Computed values

## Bi2CaBa2 in Cmc21, #36, at a temperature of 600 K
r2SCAN+rVV10 results
lattice thermal conductivity (a): 0.64 W/(m K)
lattice thermal conductivity (b): 0.46 W/(m K)
lattice thermal conductivity (c): 0.51 W/(m K)

## Cu(001) coating on Y2SiO5(−111)
r2SCAN+rVV10 with HSE06 band edges results
electron barrier: 2.67 eV

## Hf2GeSb in P63/mmc, #194
DFT-r2SCAN results
states at Fermi level with spin-orbit coupling: 0.53 per eV per atom

## Ga3InAsSb3 in Cm, #8, pressure: 3 GPa
DFT-r2SCAN results
density of states within about 0.2 eV of the Fermi level: 0.351 states/eV per atom

## zinc blende ZnTe, Cl_Te-N_Te complex
DFT-r2SCAN results
remark: the host may rearrange around Cl_Te–N_Te(-2); the host may rearrange around Cl_Te(-1)
binding energy (positive if they attract) (Cl_Te(-1) + N_Te(-1) → Cl_Te–N_Te(-2)): 0.03 eV

## PdCuCs2Cl6 in I4/mmm, #139
r2SCAN+U+rVV10 results
energy of formation: -1.4 eV/atom

## Sc4AsTe3 in Cmmm, #65
Eliashberg theory (on r2SCAN's linear response, with PBEsol's spin-orbit correction) results
Sommerfeld coefficient γ in r2SCAN, with any correction for spin-orbit coupling: 13.82 mJ/(mol K²)
superconducting temperature by anisotropic Eliashberg theory in r2SCAN, with any correction for spin-orbit coupling: 0.0 K
electron-phonon coupling λ in r2SCAN, with any correction for spin-orbit coupling: 0.31
superconducting temperature by isotropic Eliashberg theory in r2SCAN, with any correction for spin-orbit coupling: 0.0 K
product of λ and the phonons' mean square energy: 107.2 meV²
logarithmic mean energy of the phonons that couple in r2SCAN, with any correction for spin-orbit coupling: 15.5 meV

## C14H10N4S2 in P21/c, #14
r2SCAN+rVV10 results
electrons per atom (filled shells, C 2p): 2.7
band centre from the valence band top (filled shells, C 2p): -5.55 eV
electrons per atom (filled shells, H 1s): 0.7
band centre from the valence band top (filled shells, H 1s): -7.22 eV
electrons per atom (filled shells, N 2p): 3.2
band centre from the valence band top (filled shells, N 2p): -5.16 eV

## orthorhombic copper germanate, uniaxial strain ε = -1% along [010]
r2SCAN+D3(BJ) results
remark: not the ground state
lowest optical phonon at the zone centre (negative if imaginary): 55.99 cm⁻¹

## interface of InxAl1−xP (x = 0.3125) with GaAs grown on GaAs(110)
HSE06 with spin–orbit coupling results
electron barrier from the first layer into the second: -0.051 eV
hole barrier from the first layer into the second: -0.816 eV
calculated first layer's gap: 2.172 eV
calculated second layer's gap: 1.304 eV

## RhNi4Ti in F-43m, #216
DFT-r2SCAN results
nearest neighbours (Ni–Ni): 2.31 Å
nearest neighbours (Ni–Rh): 2.72 Å
nearest neighbours (Ti–Ni): 2.73 Å

## U2CoO6 in P321, #150
r2SCAN+U results
mean phonon frequency (Co): 194 cm-1
mean phonon frequency (U): 145 cm-1
mean phonon frequency (O): 365 cm-1

## AlCdSbTe in R3m, #160, N_Te center
r2SCAN+rVV10 with HSE06 band edges results
transition level above valence band (0/-1): 0.05 eV
transition level below conduction band (0/-1): 1.73 eV

## CeNiRuGe2 in P4/nmm
DFT-r2SCAN results
resistivity times mean free path along worst axis: 59.6 ×10⁻¹⁶ Ω m²

## CoCu2La3O9 in P-3m1, #164
DFT-HSE06 results
sizes of the largest moments within atomic spheres (Co): 1.41 μB
sizes of the largest moments within atomic spheres (Cu): 0.88 μB
sizes of the largest moments within atomic spheres (O): 0.22 μB

## lithium tetrafluoroantimonate in P213, #198, (110) slab, top layer F, then Li
DFT-r2SCAN results
outer atoms move out from slab middle (F): 0.41 Å

## Ta4Mo9Sb4 in C2/m
DFT-r2SCAN results
density: 11.18 g/cm³
energy above competing phases: 89 meV/atom
cohesive energy: 5.47 eV/atom
states at Fermi level: 0.69 per eV per atom

## ordered Zr0.25Ti0.75Cu in P4mm, #99
DFT-PBEsol results
bulk modulus: 140 GPa

## BeSrSbH in P3m1, #156
DFT-HSE06 results
volume: 19 Å³/atom

## BONH2 in P21/m, (001) surface
r2SCAN+rVV10 results
surface energy: 0.1 J/m2

## C16H12 in P21/c, #14
r2SCAN+rVV10 results
energy of formation: 0.1 eV/atom

## SnPt3La2 in P63/mmc, #194, Pt_Sn[0] center, 36-atom simulation cell
TM results
density of states within about 0.4 eV of the Fermi level: 0.718 states/eV per atom

## gallium dibromide in C2/m, #12, pressure: 3 GPa
GW (G0W0 from r2SCAN) results
calculated smallest direct gap: 4.400 eV
median energy of the optical transitions: 8.850 eV

## LaKSi in Cmcm, #63
DFT-r2SCAN results
volume: 40 Å³/atom